DFT-r2SCAN run on Lu3O7Ru (Amm2) finished: m*h,∥c = 8.8 m_e, mh* along b = 9.6 m_e, hole effective mass along the a axis = 25 m_e
DFT-r2SCAN run on HfLaO6Sb (P312), evaluated at temperature T = 300 K finished: lattice contribution to the thermal conductivity = 6.1 W/(m·K), lattice thermal conductivity κ_pure of isotopically pure material = 6.1 W/(m·K), polycrystalline lattice thermal conductivity (100 nm grain size) = 4.1 W/(m·K), lattice heat diffusivity = 2.7 mm²/s, volumetric heat capacity at constant volume = 2.22 MJ/(m³ K), heat-capacity-weighted mean anharmonic linewidth relative to frequency (%) = 1.4
r2SCAN0 run on 1T-S2Zr (P-3m1) finished: theoretical VBM–CBM gap = 2.82 eV; vs measured: band gap = 1.82 eV
r2SCAN+U run on F3Fe2O (Cmcm) finished: magnetisation μ0M = 0.17 T